| crystal | symmetry | functional | result |
|---|---|---|---|
| Ca2Pt5P2 | P4/mmm | DFT (r2SCAN) | density of states at the Fermi level 0.26 per eV per atom |
| monoclinic Sc₂MnRb₂Se₆ | C2/m, No. 12 | r²SCAN+rVV10 | average spin moment ms per Mn site including the moments it induces 3 μB |
| orthorhombic Pd₅Mg₂Si₃ | Cmc2₁, No. 36 | DFT (r2SCAN) | average volume per atom 15.2 Å³ per atom |
| copper gallium oxide (01-12) [R-3m]/ruthenium diphosphide (101) [Pnnm] | - | r²SCAN+rVV10 with HSE06 band edges | valence band lineup (CuGaO₂ measured from RuP₂) -0.77 eV; conduction band lineup (CuGaO₂ measured from RuP₂) 0.62 eV |